First-principles data

We ran r2SCAN+U shifted to the HSE06 gap on RbCo2F6 (C2/m) and found that its calculated onset above band gap is 0.00 eV, its onset of direct absorption at 10 per μm is 0.56 eV and its direct absorption at 589 nm is 0.11 per μm.
When EuGeBr4 (C2) is calculated with r2SCAN+rVV10 shifted to the HSE06 gap, the calculated onset above band gap is 0.22 eV, the onset of direct absorption at 10 per μm is 5.79 eV, the direct absorption at 589 nm is 0.00 per μm and the efficiency of an ideal solar cell 0.5 μm thick by direct absorption is 7.4 %.
We ran r2SCAN+U shifted to the HSE06 gap on BiCrO4 (Cmmm) and found that its calculated onset above band gap is 1.26 eV, its onset of direct absorption at 10 per μm is 2.83 eV, its direct absorption at 589 nm is 0.32 per μm and its efficiency of an ideal solar cell 0.5 μm thick by direct absorption is 8.3 %.
We ran r2SCAN shifted to the HSE06 gap on V2MoO8 (C2/m) and found that its calculated onset above band gap is 1.04 eV, its onset of direct absorption at 10 per μm is 2.66 eV, its direct absorption at 589 nm is 4.7 per μm and its efficiency of an ideal solar cell 0.5 μm thick by direct absorption is 8.5 %.
We ran r2SCAN+rVV10 shifted to the HSE06 gap on Tl4SmDy3S8 (R-3m) (remark: 4f levels left out) and found that its calculated onset above band gap is 1.16 eV, its onset of direct absorption at 10 per μm is 3.73 eV, its direct absorption at 589 nm is 0.00 per μm and its efficiency of an ideal solar cell 0.5 μm thick by direct absorption is 2.0 %.
When Ca3Mo2O7 (Cc) is calculated with r2SCAN+U shifted to the HSE06 gap, the calculated onset above band gap is 0.18 eV, the onset of direct absorption at 10 per μm is 1.97 eV and the efficiency of an ideal solar cell 0.5 μm thick by direct absorption is 19.7 %.
We ran r2SCAN shifted to the HSE06 gap+SOC on Pb2GeBr6 (P-31m) and found that its calculated onset above band gap is 0.37 eV, its onset of direct absorption at 10 per μm is 3.51 eV, its direct absorption at 589 nm is 0.00 per μm and its efficiency of an ideal solar cell 0.5 μm thick by direct absorption is 5.6 %.
We ran r2SCAN+rVV10 shifted to the HSE06 gap on FrCuS3 (C2/c) and found that its calculated onset above band gap is 0.28 eV, its onset of direct absorption at 10 per μm is 2.73 eV, its direct absorption at 589 nm is 0.00 per μm and its efficiency of an ideal solar cell 0.5 μm thick by direct absorption is 15.8 %.
We ran r2SCAN+rVV10 shifted to the HSE06 gap on C16H13ClN2S (P-1) and found that its calculated onset above band gap is 0.03 eV, its onset of direct absorption at 10 per μm is 2.51 eV, its direct absorption at 589 nm is 0.00 per μm and its efficiency of an ideal solar cell 0.5 μm thick by direct absorption is 12.0 %.
When FrBiPo2 (R-3m) is calculated with r2SCAN+rVV10 shifted to the HSE06 gap, the calculated onset above band gap is 0.19 eV, the onset of direct absorption at 10 per μm is 1.48 eV, the direct absorption at 589 nm is 32 per μm and the efficiency of an ideal solar cell 0.5 μm thick by direct absorption is 23.3 %.
When AcNiPuS4 (P-1) is calculated with r2SCAN shifted to the HSE06 gap, the calculated onset above band gap is 0.15 eV, the onset of direct absorption at 10 per μm is 1.43 eV, the direct absorption at 589 nm is 35 per μm and the efficiency of an ideal solar cell 0.5 μm thick by direct absorption is 28.1 %.
When Y2CS (P63/mmc) is calculated with r2SCAN shifted to the HSE06 gap, the calculated onset above band gap is 0.31 eV, the onset of direct absorption at 10 per μm is 1.21 eV, the direct absorption at 589 nm is 19 per μm and the efficiency of an ideal solar cell 0.5 μm thick by direct absorption is 17.8 %.
We ran r2SCAN+rVV10 shifted to the HSE06 gap on Tl2GeBr4 (C2/m) and found that its calculated onset above band gap is 0.25 eV, its onset of direct absorption at 10 per μm is 3.41 eV, its direct absorption at 589 nm is 0.00 per μm and its efficiency of an ideal solar cell 0.5 μm thick by direct absorption is 12.9 %.
We ran r2SCAN+rVV10 shifted to the HSE06 gap on Cs7O2Br3 (I4/mmm) and found that its calculated onset above band gap is 1.41 eV, its onset of direct absorption at 10 per μm is 5.62 eV, its direct absorption at 589 nm is 0.15 per μm and its efficiency of an ideal solar cell 0.5 μm thick by direct absorption is 7.5 %.
When Cu2S (Pnma) is calculated with r2SCAN shifted to the HSE06 gap, the calculated onset above band gap is 0.92 eV, the onset of direct absorption at 10 per μm is 2.10 eV, the direct absorption at 589 nm is 10 per μm and the efficiency of an ideal solar cell 0.5 μm thick by direct absorption is 10.3 %.
We ran r2SCAN+rVV10 shifted to the HSE06 gap on Ba5Cd2As4O2 (C2/m) and found that its calculated onset above band gap is 0.08 eV, its onset of direct absorption at 10 per μm is 2.14 eV, its direct absorption at 589 nm is 8.3 per μm and its efficiency of an ideal solar cell 0.5 μm thick by direct absorption is 17.9 %.
When Ti2NiPdSn2 (Pm) is calculated with r2SCAN shifted to the HSE06 gap, the calculated onset above band gap is 0.72 eV, the onset of direct absorption at 10 per μm is 1.38 eV, the direct absorption at 589 nm is 75 per μm and the efficiency of an ideal solar cell 0.5 μm thick by direct absorption is 7.4 %.
We ran r2SCAN+rVV10 shifted to the HSE06 gap on Ag3CuS2 (R-3m) and found that its calculated onset above band gap is 0.44 eV, its onset of direct absorption at 10 per μm is 3.40 eV, its direct absorption at 589 nm is 0.00 per μm and its efficiency of an ideal solar cell 0.5 μm thick by direct absorption is 4.5 %.
We ran r2SCAN shifted to the HSE06 gap on TlRhF5 (C2/c) and found that its calculated onset above band gap is 0.02 eV, its onset of direct absorption at 10 per μm is 1.85 eV, its direct absorption at 589 nm is 7.5 per μm and its efficiency of an ideal solar cell 0.5 μm thick by direct absorption is 27.6 %.
When Fe2InBr6Cl2 (P1) is calculated with r2SCAN+U+rVV10 shifted to the HSE06 gap, the calculated onset above band gap is 0.18 eV, the onset of direct absorption at 10 per μm is 2.88 eV, the direct absorption at 589 nm is 0.20 per μm and the efficiency of an ideal solar cell 0.5 μm thick by direct absorption is 16.8 %.
We ran r2SCAN shifted to the HSE06 gap on CaHf4N6 (Cmcm) and found that its calculated onset above band gap is 0.16 eV, its onset of direct absorption at 10 per μm is 2.61 eV, its direct absorption at 589 nm is 4.7 per μm and its efficiency of an ideal solar cell 0.5 μm thick by direct absorption is 25.0 %.
When BaBiSe3 (C2/m) is calculated with r2SCAN shifted to the HSE06 gap+SOC, the calculated onset above band gap is 0.06 eV, the onset of direct absorption at 10 per μm is 1.25 eV and the efficiency of an ideal solar cell 0.5 μm thick by direct absorption is 30.8 %.
When Rb2AgNp3S8 (P1) is calculated with r2SCAN+rVV10 shifted to the HSE06 gap, the calculated onset above band gap is 0.07 eV, the onset of direct absorption at 10 per μm is 1.15 eV, the direct absorption at 589 nm is 11 per μm and the efficiency of an ideal solar cell 0.5 μm thick by direct absorption is 25.5 %.
We ran r2SCAN shifted to the HSE06 gap on CaEu3Nb2O9 (P-3m1) and found that its calculated onset above band gap is 0.00 eV, its onset of direct absorption at 10 per μm is 2.12 eV, its direct absorption at 589 nm is 9.3 per μm and its efficiency of an ideal solar cell 0.5 μm thick by direct absorption is 28.3 %.